{"formula": "Hf2ZrMn", "sg": "P4/mmm", "xc": "r²SCAN", "ε1 at 633 nm": -5.5, "imaginary part of the dielectric function at 633 nm": 16}
{"formula": "chalcopyrite copper gallium diselenide", "case": "temperature: 300, bands: hse06, carriers: electrons, doping: 19", "xc": "r2SCAN's bands fitted to HSE06's (with spin-orbit coupling)", "E_CBM − E_VBM of the bands used (HSE06+SOC) [eV]": 1.31}
{"formula": "SrGa2Se2S2", "sg": "Cccm", "case": "conduction-band electrons", "xc": "HSE06+SOC", "thermoelectric power (TEP) at room temperature with doping of 1e+18 per cubic centimetre [μV/K]": -387, "thermoelectric power (TEP) at room temperature with doping of 1e+19 per cubic centimetre [μV/K]": -199, "thermoelectric power (TEP) at room temperature with doping of 1e+20 per cubic centimetre [μV/K]": -83, "thermoelectric power (TEP) at room temperature with doping of 1e+21 per cubic centimetre [μV/K]": -34}
{"formula": "AgSbTe", "sg": "C2/m", "xc": "r2SCAN+rVV10", "reflectance at 450 nm [%]": 61, "reflectance at 550 nm [%]": 60, "reflectance at 633 nm [%]": 60, "reflectance at 650 nm [%]": 60}
{"formula": "AgZnBr3", "sg": "C2/m", "xc": "r2SCAN+rVV10 shifted to the HSE06 gap", "index of refraction at 5° to the a-axis for a wavelength of 589 nm": 1.97, "refractive index n along [010] at λ = 589 nm": 2.03, "refractive index at 589 nm approximately along c*": 2.05}
{"formula": "bilayer with In2Se3-tet on top of MgAl2Se4", "xc": "r2SCAN+rVV10 with HSE06 band edges", "remark": "this method failed a lab check: barrier for holes", "valence band discontinuity ΔEv (positive if higher in MgAl2Se4) [eV]": 0.134}
{"formula": "BaFe(SeO4)2", "sg": "P-1", "xc": "r2SCAN+U", "dE_g/dP [meV/GPa]": -2.4, "calculated slope of Eg versus the natural logarithm of volume [eV]": 0.12, "calculated change in the smallest direct energy gap per unit volumetric strain [eV]": 0.42, "logarithmic volume derivative of the magnetic moment": 0.00, "bulk modulus of elasticity [GPa]": 50.8}
{"formula": "Ba3Mg3Zn8", "sg": "Immm", "xc": "r²SCAN", "(ρλ)_max (worst transport axis) [×10⁻¹⁶ Ω m²]": 35.7}